DFT results

## beryllium nickel nitride (Be₂NiN₂) in #164
DFT-PBE results
net spin moment: 0.00 μ_B/atom

## potassium sodium nickel oxide (KNa₂Ni₃O₆) in #12, double counting: following, kelvin: 600
PBEsol+DMFT at 600 K results
proportion of states on the magnetic ions at that gap's poorer edge: 49 %

## antiperovskite Ti₃AlC
TPSS results
electronic DOS in a window of about ±0.2 eV centered on the Fermi energy: 0.579 states/eV per atom

## Ni2B in I4/mcm
DFT-PBE results
crystal density: 8.07 g cm⁻³
decomposition energy (negative if stable): -11 meV atom⁻¹
cohesive energy: 5.55 eV atom⁻¹
electronic DOS g(EF): 0.63 per eV per atom
experiment: density 8.03 g/cm³ (X-ray)

## rutile vanadium dioxide, neutral vanadium-site vacancy, 24-atom simulation cell
DFT-PBEsol results
electronic DOS in a window of about ±0.4 eV centered on the Fermi energy: 0.329 states/eV per atom
spin polarisation of the electronic states near the Fermi level: 51.93 %
net μ_spin per cell: 2.92 Bohr magnetons
maximum spin magnetic moment on a single atom: 0.809 Bohr magnetons

## CaCuGa in Imm2
DFT (r2SCAN) results
E_f: -0.39 eV atom⁻¹

## calcium cobalt oxide (CaCoO₂) in #113
r2SCAN+U results
E_f: -2.17 eV atom⁻¹

## TiCuAl₂ intermetallic in #156
DFT (r2SCAN) results
remark: doubtful
mean carrier speed at the Fermi energy: 2.634 10⁵ m/s

## LiCo4AlO8 in F-43m
DFT (r2SCAN) results
E_f: -1.82 eV atom⁻¹

## Cs2Cu4ClF11 in Pnn2
DFT (r2SCAN) results
crystal density: 4.52 g cm⁻³
decomposition energy (negative if stable): 18 meV atom⁻¹
cohesive energy: 3.58 eV atom⁻¹

## Li₃PbSb₃Te₇ in #146
r2SCAN+rVV10 results
volume per atom: 29.1 Å3/atom

## sodium magnesium germanide (NaMgGe) in #129
optB88-vdW results
E_f: -0.22 eV atom⁻¹

## o-lithium manganese(III) oxide, double counting: following, kelvin: 600
PBEsol+DMFT at 600 K results
spectral weight on magnetic ions normalised to the total at the poorer edge of the DMFT energy gap, assigned 0 if there is no gap or a broad band sets it: 64 %

## calcium magnesium thallium fluoride (CaMg₅TlF) in #129
r2SCAN+rVV10 results
volume per atom: 21.6 Å3/atom

## potassium tin hydride (K₂SnH₆) in #225
r2SCAN+rVV10 results
orientation-averaged dn/dp: 31.36 10⁻³ per GPa
stress-optical constant C_max: 16.9 per TPa
maximum acousto-optical figure of merit n⁶p²/(ρv³) for longitudinal sound waves: 17.42 10⁻¹⁵ s³/kg
largest Brillouin scattering figure of merit n⁷p²/ρv: 339 10⁻⁹ m² s/kg

## Hg₂WO₄ (mercurous tungstate) in #13
an optimally tuned hybrid (PBE-based, with a spin-orbit correction) results
calculated Eg^dir − Eg (optimally tuned hybrid): 0.51 eV